| Formula | Symmetry | Method | Result |
|---|---|---|---|
| CaTiIrAl | F-43m | DFT-r2SCAN | unit cell volume (Z = 4) 269.0 Å³ |
| SrAg2 | Imma | revTPSS | cell volume V (Z = 4) 298.2 Å³ |
| Rh4Cu | I4/m | r2SCAN+D3(BJ) | cell volume V (10 atoms) 131.7 Å³; volume per atom 13.17 Å³ |
| MgPt | P213, no. 198 | EAM (force field) | volume of the conventional unit cell (8 atoms) 143.8 Å³ |
| hexagonal YH3O3 | P63/m | DFT-HSE06 | volume of the unit cell 120.7 Å³; number of atoms in the cell 14 |
| CaPd2GeSi | P4/nmm | DFT-PBEsol | unit cell volume (Z = 2) 177.9 Å³ |
| RhPd5Au3 | Imm2 | DFT-PBEsol | unit-cell volume (Z = 2) 273.9 Å³ |
| Ba7Sr5 | C2/m, no. 12 | DFT-r2SCAN | cell volume V (Z = 2) 1457 Å³ |
| Nb3Mo2Ru | Cmmm | MACE-MPA-0 (machine-learned potential) | unit cell volume 398.6 Å³; number of formula units Z 4 |
| Ra2AsI | R-3m, no. 166 | DFT-PBEsol | unit cell volume (hexagonal axes) 527.0 Å³; number of formula units Z 3; volume per atom 43.92 Å³ |
| VPt2 | I4/mmm | DFT-PBEsol | unit cell volume (6 atoms) 87.02 Å³; volume per atom 14.50 Å³ |
| SrMgLiSi2 | P42/mmc, no. 131 | DFT-PBEsol | unit-cell volume (10 atoms) 211.6 Å³; volume per atom 21.16 Å³ |